{"formula": "B1 SiC", "xc": "DFT (LDA)", "cell volume (8 atoms) [Å³]": 64.87}
{"formula": "RbKAuAs", "sg": "P2_1/m", "xc": "DFT-PBEsol", "unit-cell volume (Z = 2) [Å³]": 242.3}